First-principles data

PBEsol+DMFT predicts that the (100) surface of LaCoNiP2 (I-4m2) (3.8 Å film) has a computed band gap of 0.0 eV.
HSEsol gives SnAuSc (Pnma, orthorhombic) a computed band gap of 0.0 eV.
r²SCAN gives Hf2TaPd (P4/mmm) a computed band gap of 0.0 eV.
r²SCAN gives La3Pd2Si2N3 (I4/mmm) a computed band gap of 0.0 eV.
HSE06+D3 gives SnI2 (P-3m1) a computed band gap of 2.2 eV. Experimentally, SnI2 (C2/m) has a band gap of 2.4 eV.
r²SCAN gives Pb$_3$Si$_2$B$_6$O$_{16}$ (P$\bar{1}$, triclinic) a computed band gap of 4.5 eV.
r²SCAN+rVV10 predicts that UPaSb$_4$ (P4mm, tetragonal) has a computed band gap of 0.0 eV.
r²SCAN gives HgRb$_2$H$_4$ (Fddd, orthorhombic) a computed band gap of 2.9 eV.
r²SCAN predicts that PtRhLa$_2$Si$_4$ (Amm2, orthorhombic) has a computed band gap of 0.0 eV.
r²SCAN+rVV10 gives ZnHgGe$_2$P$_4$ (I$\bar{4}$, tetragonal) a computed band gap of 1.3 eV.
r²SCAN predicts that ReMg$_3$N$_4$ (Pmn2$_1$, orthorhombic) has a computed band gap of 0.1 eV.
HSEsol predicts that Ag$_5$Hf (P4/mmm, tetragonal) (+2% (001) biaxial strain, out-of-plane dimension fixed) has a computed band gap of 0.0 eV.